DFT results

Compound & Symmetry & Functional & Remark & net magnetisation [μB per formula unit] \\
\hline
CoAg5 & Cmmm, orthorhombic & r2SCAN & not the ground state & 1.94 \\
C15 LuFe2 & Fd-3m, cubic & LDA & - & 2.5 \\
CaMg2MnH8 & P-3m1, trigonal & r2SCAN & the magnetic order is undecided & 0.00 \\
AgAuCl4 & C2/c & PBE & - & 0.00 \\
CeTi2O6 & C2/m & r2SCAN & - & 0.00 \\
LaCu3Al2 & Cmmm & r2SCAN & - & 0.00 \\
YV6W & I4/mmm, tetragonal & r2SCAN & - & 0.00 \\
chromium(III) chloride & P63/mcm, hexagonal & r2SCAN & - & 0.00 \\
Rb4AgAu4Zn & C2/m, monoclinic & r2SCAN & - & 0.00 \\
CsBaI3 & Pnma, orthorhombic & r²SCAN+rVV10 & - & 0.00 \\
Ti10Sn3Sb3 & P-62m, hexagonal & r2SCAN & - & 2.34 \\
Ag2FeSiS4 & Pc, monoclinic & r2SCAN & - & 0.00 \\
CdIBr & P3m1, trigonal & PBE & - & 0.00 \\
RbBa(CO3)F & Imm2, orthorhombic & r2SCAN & - & 0.00 \\
RhCo2Ag & P3m1 & PBEsol & another spin order may be lower & 3.85 \\
Gd3O2NH2 & R3m, rhombohedral & PBE & - & 0.00 \\
SrGeO4H2 & I-42d, tetragonal & HSE06 & - & 0.00 \\
YZr5O12 & P1, triclinic & r2SCAN & - & 1.00 \\
Mg4Mn3S6Se & R3m, rhombohedral & PBEsol & another spin order may be lower & 15.00 \\
POCl2F & P21/c, monoclinic & r²SCAN+D4 & - & 0.00 \\
LaNi2ZnAl4 & Immm, orthorhombic & revTPSS & - & 0.00 \\
ScPd2Si & Cmcm, orthorhombic & r2SCAN & - & 0.00 \\
rubidium nickel tribromide & P63/mmc, hexagonal & r2SCAN & - & 0.00 \\
Mg3MnAl9Si5 & P-62m & PBE & - & 0.00 \\
MnCoPd3Ni3 & Pmm2, orthorhombic & PBE & another spin order may be lower & 8.74 \\
TiV & P21/m, monoclinic & r2SCAN & - & 0.00 \\
γ-copper(I) iodide & F-43m, cubic & r²SCAN+D4 & - & 0.00 \\
TeBr & C2/m, monoclinic & optB86b-vdW & - & 0.00 \\
ZrOSe & P213, cubic & r2SCAN & - & 0.00 \\
Pa2Fe3Co & R-3m, rhombohedral & r2SCAN & - & 0.8 \\
YFe4Ge2 & P42/mnm & r2SCAN & - & 9.01 \\
Bi3SbO7 & Cmcm & r2SCAN & - & 0.00 \\